First-principles data

## rock-salt manganese(II) oxide
PBE0 results
largest atomic moment: 4.25 μB
magnetisation: 0.00 T
lead of parallel spins over the best other order: -88 meV per magnetic atom
measured: ordered moment 5 μB (for Mn, neutron diffraction)

## L21 Fe₂CrGa [Fm-3m, cubic]
DFT-PBEsol results
largest atomic moment: 1.07 μB
magnetisation: 0.26 T
size of the spin polarisation at Fermi level: 96 %
lead of parallel spins over the best other order: 7 meV per magnetic atom
measured: saturation moment per atom 0.65 μB (L2_1)

## Ca₂MnFeO₅ [Pmc2₁, orthorhombic]
DFT (r2SCAN) results
largest atomic moment: 3.52 μB
magnetisation: 0.00 T
lead of parallel spins over the best other order: -189 meV per magnetic atom

## Mn2Ni4GaSi [R-3m]
DFT (r2SCAN) results
largest atomic moment: 3.59 μB
magnetisation: 1.11 T
size of the spin polarisation at Fermi level: 35 %
lead of parallel spins over the best other order: 83 meV per magnetic atom

## LaNiO3 [R-3c]
r²SCAN+U results
largest atomic moment: 1.23 μB
magnetisation: 0.20 T
size of the spin polarisation at Fermi level: 100 %

## Na₂RuIrO₆ [C2/m, monoclinic]
r²SCAN+rVV10 results
largest atomic moment: 1.27 μB
magnetisation: 0.00 T
size of the spin polarisation at Fermi level: 0.0 %
lead of parallel spins over the best other order: -11 meV per magnetic atom

## Mn₂FeNi [P4mm, tetragonal]
DFT (r2SCAN) results
largest atomic moment: 3.70 μB
magnetisation: 0.00 T
size of the spin polarisation at Fermi level: 0.0 %
lead of parallel spins over the best other order: -108 meV per magnetic atom

## LiFe2O2(PO4) [C222]
r²SCAN+U results
largest atomic moment: 3.96 μB
magnetisation: 0.00 T
lead of parallel spins over the best other order: -155 meV per magnetic atom